Q: What does r2SCAN+rVV10 give for BaPtGe (space group P213)?
A: The unit-cell volume is 308.8 Å³ and the number of atoms in the cell is 12.

Task: estimate the MACE-MPA-0 (machine-learned potential) result for Ba2SrAu3O6 (space group C2/m).
Answer: unit-cell volume (Z = 2) 543.4 Å³

Task: estimate the PET-MAD-S 1.6 (machine-learned potential) result for CaZnP (space group No. 12).
Answer: volume of the unit cell 253.5 Å³, number of formula units Z 4 and volume per atom 21.13 Å³

Task: estimate the r2SCAN+rVV10 result for InCl (space group Cmcm).
Answer: cell volume (Z = 4) 225.2 Å³ and volume per atom 28.15 Å³

Q: What does r²SCAN give for CsCl-type PtAl?
A: The cell volume (Z = 1) is 28.82 Å³.

Task: estimate the PBEsol result for LaZn (space group No. 221).
Answer: unit cell volume (Z = 1) 50.17 Å³ and volume per atom 25.09 Å³

Task: estimate the PBEsol result for Cu₂ZrSe₃ (space group No. 12).
Answer: unit cell volume (Z = 4) 487.8 Å³

Q: What does PBE give for ordered Hf₀.₅Ti₀.₅O₂ (space group No. 113)?
A: The unit cell volume is 140.2 Å³ and the number of atoms in the cell is 12.

Task: estimate the PET-OMat-S (machine-learned potential) result for Ir2TlPb2 (space group P-3m1).
Answer: unit-cell volume 113.0 Å³, number of formula units Z 1 and volume per atom 22.60 Å³

Q: What does HSE06 give for Y₂Ni₂Al₃Ga (space group No. 8)?
A: The volume of the conventional unit cell is 281.0 Å³ and the number of formula units Z is 2.

Q: What does r2SCAN+U give for Na₃Ni₂SbO₆ (space group No. 12)?
A: The unit cell volume is 259.7 Å³ and the number of formula units Z is 2.

Q: What does N12 give for HfNbWC₂ (space group No. 160)?
A: The unit-cell volume (hexagonal axes) is 188.4 Å³ and the number of atoms in the cell is 15.